First-principles data

Formula	Case	Method	Upper cut-off frequency enclosing 50% of the integrated spectral thermal conductivity κ(ω) for 100 nm grains [cm-1]	Upper cut-off frequency enclosing 90% of the integrated spectral thermal conductivity κ(ω) for 100 nm grains [cm-1]
kullerudite (nickel diselenide)	at 300 K	r²SCAN	94	149